First-principles data

Q: What does HSE06 give for Ge19Ru12SiY8 (C2, no. 5)?
A: The calculated E_gap (HOMO-LUMO) is 0.000 eV.

Q: What does r2SCAN+D3(BJ) give for a neutral Sn vacancy (V_Sn) (site 1 of 2) in zirconium tin sulfide (Zr2Sn3S10) (P-3m1, no. 164) (45-atom cell)?
A: The calculated E_gap (HOMO-LUMO) is 0.114 eV.

Q: What does HSE06+D3(BJ) give for P substituting for Se (site 5 of 5) in Hf4S2Se5Te (Pm) (1 in 10)?
A: The calculated E_gap (HOMO-LUMO) is 0.000 eV.

Q: What does HSEsol+SOC give for a neutral Te antisite on the Se site (Te_Se) (site 3 of 3) in ordered PbSe0.625Te0.375 (R-3m, no. 166) (48-atom cell)?
A: The calculated E_gap (HOMO-LUMO) is 0.142 eV.

Q: What does PBE0 give for a neutral B interstitial (B_i) in strontium copper oxide (Sr5Cu2O8) (I4/mmm, no. 139) (45-atom cell)?
A: The calculated E_gap (HOMO-LUMO) is 0.754 eV and the largest local spin magnetic moment μ_spin is 0.667 Bohr magnetons.

Task: estimate the r2SCAN+D3(BJ) result for an Au dopant on a Cd site (Au_Cd) (site 2 of 2) in cadmium indium aluminum oxide (Cd2InAl3O8) (Cm, no. 8) (1 in 4).
Answer: calculated E_gap (HOMO-LUMO) 0.710 eV

Task: estimate the vdW-DF-cx result for a neutral In vacancy (V_In) (site 3 of 7) in As7GaIn7P (P1, no. 1) (32-atom cell).
Answer: calculated E_gap (HOMO-LUMO) 0.000 eV

Q: What does r2SCAN+rVV10 give for a neutral Br vacancy (V_Br) (site 1 of 2) in Br2Cl2W (Immm, no. 71) (30-atom cell)?
A: The calculated E_gap (HOMO-LUMO) is 0.000 eV.

Q: What does HSE06 give for an Y dopant on a Ba site (Y_Ba) in sodium barium cobalt hydride (NaBaCoH6) (F-43m, no. 216) (1 in 4)?
A: The calculated E_gap (HOMO-LUMO) is 0.000 eV.

Task: estimate the DD-RSH-CAM result for a Na dopant on a Sr site (Na_Sr) (3-fold site) in Cl2H12Sr7 (P-6, no. 174) (1 in 14).
Answer: calculated E_gap (HOMO-LUMO) 0.000 eV, cell spin magnetic moment 1 Bohr magnetons and largest local spin magnetic moment μ_spin 0.032 Bohr magnetons

Task: estimate the rVV10 result for a Sb dopant on an In site (Sb_In) (site 1 of 2) in bixbyite In2O3 (1 in 16).
Answer: calculated E_gap (HOMO-LUMO) 0.806 eV

Q: What does MN15 give for a Si dopant on an As site (Si_As) in AsGa3InP3 (R3m, no. 160) (1 in 4)?
A: The calculated E_gap (HOMO-LUMO) is 0.000 eV.

Task: estimate the r2SCAN result for a neutral Sb vacancy (V_Sb) (next to 3 Sc and 3 Y) in yttrium scandium antimonide (Y5Sc3Sb8) (R-3m, no. 166) (32-atom cell).
Answer: calculated E_gap (HOMO-LUMO) 0.000 eV

Task: estimate the HSE03 result for an As dopant on a Se site (As_Se) (site 3 of 5) in Cd6Se5Te (Pm, no. 6) (1 in 10).
Answer: calculated E_gap (HOMO-LUMO) 0.000 eV

Q: What does LDA give for a neutral Mo vacancy (V_Mo) (site 4 of 4) in ordered MoS1.75Te0.25 (P3m1, no. 156) (36-atom cell)?
A: The calculated E_gap (HOMO-LUMO) is 0.000 eV.

Task: estimate the HSE06 result for InGa2N2As (P3m1).
Answer: calculated E_gap (HOMO-LUMO) 0.079 eV

Task: estimate the LDA result for a neutral Cu antisite on the As site (Cu_As) in strontium copper arsenide (SrCuAs) (I41md, no. 109) (54-atom cell).
Answer: calculated E_gap (HOMO-LUMO) 0.000 eV

Q: What does DD-RSH-CAM give for a Be dopant on a Sn site (Be_Sn) in scrutinyite-type O2Sn (1 in 8)?
A: The calculated E_gap (HOMO-LUMO) is 3.675 eV, the cell spin magnetic moment is 2 Bohr magnetons and the largest local spin magnetic moment μ_spin is 0.860 Bohr magnetons.

Task: estimate the PBEsol result for a S dopant on a N site (S_N) in MoNNa5O4 (Cmcm, no. 63) (1 in 4).
Answer: calculated E_gap (HOMO-LUMO) 0.272 eV

Task: estimate the vdW-DF result for an In dopant on a Mg site (In_Mg) in CsMg4Bi3 intermetallic (P4/mmm, no. 123) (1 in 16).
Answer: calculated E_gap (HOMO-LUMO) 0.000 eV